Calculated properties

Task: estimate the PBE linear response, mean field result for Ti2MnFeCo4 in R-3m (transition: Curie).
Answer: T_C^MFA (linear response) 1546 K

Task: estimate the r²SCAN linear response, mean field result for Lu6VSb2 in P-62m (transition: Curie).
Answer: T_C^MFA (linear response) 821 K

Task: estimate the PBE linear response, mean field result for tetragonal Sr2MnReO6 in I4/mmm, #139 (transition: Curie).
Answer: T_C^MFA (linear response) 843 K

Task: estimate the r²SCAN linear response result for tetragonal MgFeCrO4 in P4122, #91 (transition: Curie).
Answer: T_C^MFA (linear response) 566 K, θ_CW (linear response) -539 K, magnon band width W_mag (linear-response method) 112 meV and spin wave stiffness coefficient calculated by the linear-response method 497 meV Å²